Simulation summary

Compound & Symmetry & Case & Functional & Remark & Result \\
\hline
C2H12Cl6N6Sn & C2/c & - & r²SCAN+rVV10 & - & E$_{hull}$ 23 meV atom⁻¹; crystal binding energy relative to isolated atoms 3.74 eV/atom; density 2.08 g cm⁻³; heat of formation with spin-orbit effects included -0.645 eV/atom \\
Sr2TiSnO6 & C2/m & electrons & r²SCAN with spin–orbit coupling & - & absolute Seebeck coefficient S(T = 600 K) at doping level N = 1e+18 cm⁻³ -833 uV/K; absolute Seebeck coefficient S(T = 600 K) at doping level N = 1e+19 cm⁻³ -635 uV/K; absolute Seebeck coefficient S(T = 600 K) at doping level N = 1e+20 cm⁻³ -440 uV/K; absolute Seebeck coefficient S(T = 600 K) at doping level N = 1e+21 cm⁻³ -259 uV/K \\
CeCu₂Na₂Te₄ & C2/m, #12 & - & r²SCAN+rVV10 & - & Cu–Te nearest-neighbor distance 2.64 Å; Ce–Te nearest-neighbor distance 3.06 Å; Na–Te nearest-neighbor distance 3.22 Å \\
Mg4Pd3Sb4 & P-43m & (110) surface & r2SCAN & - & ΔE$_{ads}$ of undissociated H$_2$ at the r²SCAN level -0.08 eV \\
Ti$_3$MoC$_3$ (010) surface & Cmcm & - & r2SCAN & - & γ$_{surf}$ 1.69 J/m² \\
C$_{14}$H$_{11}$NO & P2$_1$ & - & r²SCAN+rVV10 & - & modulus of rigidity 3.5 GPa; Young's modulus E 9.5 GPa; Poisson coefficient 0.37; density 1.32 g cm⁻³; B 10.5 GPa; universal anisotropic index 7.0 \\
B3N2P & R32 & - & rev-vdW-DF2 & - & atomic volume 12.5 Å³/atom \\
Mn$_6$PtAl & Pm$\bar{3}$ & - & LDA & - & net magnetization 2.01 Bohr magnetons per atom \\
MgHg$_2$CdTe$_4$ & I$\bar{4}$2m & - & r²SCAN+rVV10 & - & percent change in lattice parameter a per 1% change in volume 0.33; per cent change in c-axis length for a unit-cell volume change of 1 per cent 0.35 \\
TaTe$_4$I & P$\bar{1}$ & - & HSE06 & - & computed E$_g$ (monolayer) 0.91 eV \\
In3P2 & P-3m1 & - & r2SCAN & - & softest optical mode frequency at q = 0 (negative if unstable) 56.13 cm-1 \\
CrFe$_{11}$Si$_4$ & P4mm & - & r2SCAN & - & atomic volume 11.2 Å³/atom \\
LaMn$_4$Al$_8$ & I4/mmm & - & r2SCAN & - & ΔH$_f$ -0.34 eV/atom \\
non-crystalline Hf$_{0.68}$Al$_{0.17}$Si$_{0.15}$O$_{0.766}$N$_{0.766}$ & - & - & r²SCAN+rVV10 & a learned potential made the glass; this method failed its lab check; its conductivities tend to be low & thermal conductivity (Allen-Feldman, 300 K) 0.724 W m-1 K-1; thermal diffusivity coefficient at 300 K 0.307 mm²/s \\
Hf2MoRu & P4/mmm & - & r2SCAN & - & bulk modulus 188 GPa \\
Ba$_2$CaAg$_3$Sn$_4$ & P$\bar{4}$m2 & - & r2SCAN & - & ε$_2$^inter(3 eV) 8.5; ε$_2$^inter(5 eV) 5.2 \\
β-InSe & P63/mmc & electrons & r²SCAN with spin–orbit coupling & - & absolute Seebeck coefficient S(T = 600 K) at doping level N = 1e+18 cm⁻³ -321 uV/K; absolute Seebeck coefficient S(T = 600 K) at doping level N = 1e+19 cm⁻³ -144 uV/K \\
KLi$_2$SbS$_4$ & I$\bar{4}$2m & - & r2SCAN & - & ab-plane effective electron mass 0.86 m_0; m$_e$* along c 0.70 m_0 \\
cubic CuTi$_2$S$_4$ & - & - & r2SCAN & - & ΔH$_f$ -1.36 eV/atom \\
TlIn$_2$NpBr$_6$ & R3 & - & r²SCAN+U & - & neptunium site moment 3.77 μ_B \\
W$_3$MoTe$_2$Se$_6$ & P$\bar{6}$m2 & - & r²SCAN+rVV10 & - & E$_{hull}$ 45 meV atom⁻¹; crystal binding energy relative to isolated atoms 4.86 eV/atom; density 8.73 g cm⁻³; heat of formation with spin-orbit effects included -0.472 eV/atom \\
WCr$_3$ & Fm$\bar{3}$m & - & r2SCAN & - & W-5d N(E$_F$) per eV per W atom 0.13; Cr-3d N(E$_F$) per eV per Cr atom 0.14 \\
La$_3$YS$_6$ & R$\bar{3}$ & at 300 K & r²SCAN+rVV10 & - & κ$_L$ along a in a single 100 nm grain 2.2 W m-1 K-1; lattice contribution to the thermal conductivity along b within one grain of size 100 nm 2.2 W m-1 K-1; single-grain lattice thermal conductivity κ$_l$ (c axis, 100 nm grain) 1.9 W m-1 K-1 \\
La2Y3Pt2 & C2/m & - & r2SCAN & - & normalized volume derivative of the magnetic moment, (V/M)(dM/dV) 1.65; B 48.6 GPa \\